r²SCAN gives IrNaO3 (R-3c) a volume of the conventional unit cell (hexagonal axes, 30 atoms) of 323.7 Å³ and a volume per atom of 10.79 Å³.

r²SCAN gives LaOs4Y (F-43m) a volume of the conventional unit cell of 446.6 Å³ and a number of formula units Z of 4.

r²SCAN+rVV10 predicts that As3Cs3Li2Sn (P-62m) has a volume of the conventional unit cell (Z = 1) of 296.2 Å³ and a volume per atom of 32.91 Å³.

r²SCAN+U gives FeO6Ra2Ru (R3m) a volume of the conventional unit cell (hexagonal axes) of 406.2 Å³ and a number of atoms in the cell of 30.

MACE-MPA-0 (machine-learned potential) gives ordered ZrAsTe0.5Se0.5 (Imm2) a volume of the conventional unit cell (12 atoms) of 266.8 Å³.

vdW-DF-cx gives TaTe4W (Pm) a volume of the conventional unit cell (Z = 1) of 151.2 Å³.

r²SCAN+rVV10 gives CsNaY3(O2)F9 (P-6m2) a volume of the conventional unit cell (16 atoms) of 252.0 Å³ and a volume per atom of 15.75 Å³.

r²SCAN predicts that L1₁-ordered CuPt has a volume of the conventional unit cell (hexagonal axes) of 81.66 Å³ and a number of formula units Z of 3.

GGA-PBE predicts that Ba2BiIn (Amm2) has a volume of the conventional unit cell (8 atoms) of 338.0 Å³.

r²SCAN+U predicts that NiO3Ra (R-3m) has a volume of the conventional unit cell (hexagonal axes, 45 atoms) of 603.9 Å³.

r²SCAN predicts that BPtRe5 (Cmcm) has a volume of the conventional unit cell (Z = 4) of 376.0 Å³.

GGA-PBEsol predicts that Al2AsInSb2 (I-4m2) has a volume of the conventional unit cell of 343.7 Å³ and a number of atoms in the cell of 12.